DFT results

When MgZnTe2 (space group I-42d) is calculated with DFT (LDA), the unit cell volume is 469.9 Å³ and the number of atoms in the cell is 16. We ran DFT-r2SCAN on B$_2$TeO$_6$ (space group P2$_1$/c) and found that its unit cell volume is 172.1 Å³ and its number of formula units Z is 2. When PtCo$_3$GeSi$_3$ (space group Pm) is calculated with MACE-MPA-0 (machine-learned potential), the unit cell volume is 103.6 Å³ and the number of formula units Z is 1. We ran DFT-r2SCAN on Cu$_8$Bi (space group I4/mmm) and found that its unit cell volume is 238.5 Å³ and its number of atoms in the cell is 18. When TbRu2P2 (space group No. 139) is calculated with DFT-r2SCAN, the unit cell volume (10 atoms) is 155.7 Å³. We ran PET-OMAD-S (machine-learned potential) on Hf2ZrNb2N5 (space group Immm) and found that its unit cell volume is 222.1 Å³, its number of atoms in the cell is 20 and its volume per atom is 11.11 Å³. When AsSeI (space group P2$_1$/c) is calculated with vdW-DF3-opt2 (remark: it relaxed far from the starting structure), the unit cell volume (12 atoms) is 343.8 Å³. When Sn$_4$STe$_3$ (space group R$\bar{3}$m) is calculated with DFT-r2SCAN, the unit cell volume (hexagonal axes) is 723.7 Å³ and the number of formula units Z is 3.